Task: estimate the HSE06+BSE result for RbLiWO4 (rubidium lithium tungsten oxide) (#159).
Answer: Eb^exc of the direct-exciton ground state 2.514 eV, lowest bright exciton energy 4.027 eV and refractive index at 589 nm including excitonic effects 1.696

Q: What does HSE06+BSE give for orthorhombic tridymite (SiO2) (C2221) (-3% uniaxial strain along [001], other dimensions held)?
A: The Eb^exc of the direct-exciton ground state is 1.303 eV and the refractive index at 589 nm including excitonic effects is 1.538.
Experiment gives unstrained SiO2 (quartz, P3121) a refractive index of 1.553 (at 589.3 nm, 293 K). Experiment gives unstrained SiO2 (α-quartz, P3121) an exciton binding energy of 0.6 eV (single crystal, approximate, absorption edge minus first exciton peak).

Task: estimate the HSE06+BSE result for CS2 (Cmce).
Answer: Eb^exc of the direct-exciton ground state 2.966 eV and lowest bright exciton energy 3.391 eV